Computed values

At the DFT-r2SCAN level, Ca2MnIr4Ge3 [P-4m2] shows a states at Fermi level with spin-orbit coupling of 0.38 per eV per atom.

At the DFT-r2SCAN level, Y4Ir7Sn6 [Im-3m] shows an absorption of a small sphere in water (400 to 700 nm) of 9.1 μm²/μm³ and an absorption of a small sphere in water (700 to 1350 nm) of 2.9 μm²/μm³.

According to r²SCAN+rVV10, K2AuSb [Cmcm] has a distance to the next valence band of 0.55 eV.

At the DFT-r2SCAN level, Ba5Pt2GaO11 [Pnma] shows a magnetisation of 0.038 T and a spin polarisation at Fermi level of -97 %.

According to DFT-HSE06, a boron–aluminum defect pair (B_C–Al_Si) in 3C-SiC [F-43m] (remark: Al_Si(0) may not be converged) has a binding energy (positive if they attract) (Fermi level at the valence band's top) of 0.94 eV and a binding energy (positive if they attract) (between neutral defects) of 1.11 eV.

According to DFT-r2SCAN, Pb2UTeO8 [P21/c] has a shear modulus of 44.1 GPa, a Young's modulus of 111 GPa, a Poisson ratio of 0.26, a density of 8.41 g/cm³, a hydrostatic bulk modulus of 75.5 GPa and a universal anisotropy index of 0.91.

According to DFT-r2SCAN, Pd4Au4In [I4/mmm] has a bulk modulus of 158 GPa.

According to AM05, ScAuTe2 [R3m] has a density of states within about 0.2 eV of the Fermi level of 0.156 states/eV per atom and a mean Fermi velocity of 3.204 10⁵ m/s.

At the HSEsol level, ordered W0.5Mo0.5Ru [Pmmm] shows a calculated band gap of 0.0 eV.

At the BEEF-vdW level, rubidium at the barium position in Ba2Pt6GaGe [R-3m] (1-in-6 replacement) shows a density of states within about 0.4 eV of the Fermi level of 0.393 states/eV per atom.

According to DFT-r2SCAN, NbW [Cmmm] has a mean Bader charge (Nb) of 0.50 e and a mean Bader charge (W) of -0.50 e.

According to DFT-HSE06, KScHBP2O9 [P-1] has a calculated band gap of 7.1 eV.

At the DFT-r2SCAN level, PrVO4 [I4_1/amd] shows a Frohlich coupling (hole) of 6.3 and a Frohlich coupling (electron) of 2.7.

At the DD-RSH-CAM level, potassium at the barium position in BaBi2B4O10 [P2_1/c] (remark: further charges may be stable) shows a transition level above valence band (0/-1) of 1.07 eV and a transition level below conduction band (0/-1) of 4.81 eV.

According to DFT-r2SCAN, Na6Ca3U2O12 [C2] has a nearest neighbours (U–O) of 2.03 Å, a nearest neighbours (Ca–O) of 2.26 Å and a nearest neighbours (Na–O) of 2.28 Å.

According to DFT-r2SCAN, ZrMnAl [Imma] has an elastic constant (C44) of 90.2 GPa, an elastic constant (C55) of 85.6 GPa and an elastic constant (C66) of 83.3 GPa.

According to DFT-HSE06, the ScNbO4 (110) surface [C2/m] (3.7 Å slab) has a mean distance to the nearest neighbour of 1.895 Å, a distance between the film's outermost nuclei of 2.970 Å and a shortest distance between two atoms of 1.790 Å.

According to r²SCAN+rVV10 and r²SCAN, Te2Se [P6_3mc] (remark: signs depend on the cell's orientation) has a piezoelectric stress coefficient (e15) of -1.36 C/m², a piezoelectric stress coefficient (e31) of 0.12 C/m² and a piezoelectric stress coefficient (e33) of 0.46 C/m².

According to DFT-r2SCAN, Al3RhO6 [R3] has a net moment of 0.0 μB/atom.

At the r²SCAN+D4 level, ordered In0.25Al0.75Sb [Pmm2] (uniaxial strain ε = +1.6% along [100]) shows a lowest optical phonon at the zone centre (negative if imaginary) of 48.89 cm⁻¹, a mean electronic relative permittivity of 11.10 and a long-wavelength refractive index (mean over directions) of 3.331.

According to DFT-r2SCAN, the (001) surface of Sr2ScO3F [P4/nmm] (ending in F over Sr, from the bulk band edges) has a surface ionization energy of 4.2 eV.

At the DFT-HSE06 level, a neutral hydrogen self-interstitial in NaCaIrH6 [F-43m] (72-atom supercell, elemental reference states) (remark: doubtful: it includes the strain energy of another functional's geometry) shows a defect formation energy of 2.6 eV.

According to HSE06+D3, In2Te3 [R-3m] has an energy of formation of -0.3 eV/atom. In experiments on In2Te3 (F-43m), the formation enthalpy is -45.8 kcal/mol (298 K).

According to DFT-r2SCAN, Hf2ON2 [P1] has an elastic constant (C44) of 110 GPa, an elastic constant (C55) of 106 GPa, an elastic constant (C66) of 107 GPa, an elastic constant (C14) of 2.4 GPa, an elastic constant (C15) of 0.2 GPa and an elastic constant (C16) of -1.2 GPa.

According to r²SCAN+rVV10, CaSc2Te4 [P2/m] (T = 600 K) has a lattice thermal conductivity of 2.2 W/(m K), an isotopically pure lattice thermal conductivity of 2.2 W/(m K), a lattice thermal conductivity in 100 nm grains of 1.8 W/(m K), a lattice thermal diffusivity of 1.7 mm²/s, an isochoric heat capacity of 1.32 MJ/(m³ K) and a heat capacity weighted anharmonic linewidth percent of frequency of 3.8.

At the DFT-HSE06 level, platinum at the rhodium position in MnRh2S4 [I4_1/amd] (1-in-8 replacement) shows a calculated widest gap near the Fermi level of 1.252 eV and a calculated gap between filled and empty levels of 0.000 eV.

According to PET-OMAD-S (machine-learned potential), AuBi [Cmcm] has a lowest optical phonon at the zone centre (negative if imaginary) of 46.58 cm⁻¹.

At the r²SCAN+rVV10 level, Mg5CBi2 [Cmcm] shows a net moment of 0.0 μB/atom.

At the Hartree-Fock level, ordered Ga2Se2.5S0.5 [Cm] shows a transverse speed of sound in a polycrystal of 2.098 km/s and an elastic Debye temperature of 220.8 K.

At the HSE06 + SOC level, holes in the valence band of LaBiOSe2 [P4/nmm] shows a Seebeck coefficient at 300 K (doping 1e+18 per cm³) of 510 μV/K, a Seebeck coefficient at 300 K (doping 1e+19 per cm³) of 310 μV/K, a Seebeck coefficient at 300 K (doping 1e+20 per cm³) of 102 μV/K and a Seebeck coefficient at 300 K (doping 1e+21 per cm³) of 54 μV/K.

According to DFT-r2SCAN, Ca8N4Se [F-43m] (remark: signs depend on the cell's orientation) has an ions' part of the Pockels coefficient (r41) of 0.84 pm/V.

At the DFT-HSE06 level, tungsten at the molybdenum position (8-fold site) in a sheet of MoSTe (1-in-12 replacement) (remark: doubtful: it includes the strain energy of another functional's geometry) shows a substitution energy of 0.5 eV.